{"formula": "monoclinic K2Rh2SnO6", "sg": "C2/m, monoclinic", "xc": "DFT (r2SCAN)", "m_e* [m_0]": 2.30}